First-principles data

According to MS2, V2Cr2C3 (C2/m) (remark: doubtful: it includes the strain energy of another functional's geometry) has a heat of formation of -0.21 eV per atom.

At the r²SCAN+rVV10 level, Rb3Ce2PaS6 (C2/m) shows a heat of formation of -1.98 eV per atom.

According to AM05, Hf2Si3Ge (Amm2) (remark: doubtful: it includes the strain energy of another functional's geometry) has a heat of formation of -0.64 eV per atom.

At the DFT-PBEsol level, W2C (Pnma) shows a heat of formation of -0.07 eV per atom. Experimentally, W2C (phase not stated) has a formation enthalpy of -6.3 kcal/mol (298 K, combustion calorimetry).